Computed values

| compound | symmetry | method | unscreened plasma energy of free electrons [eV] | least unscreened plasma energy over polarisations [eV] | lowest plasmon [eV] | plasmonic quality −ε1/ε2 at 633 nm | sunlight absorbed by an opaque piece [%] | daylight through a 10 nm film [%] |
|---|---|---|---|---|---|---|---|---|
| PdIn2Ga3 | P63/mmc | DFT-r2SCAN | 7.11 | 5.68 | 12.85 | 1.3 | 18 | 12 |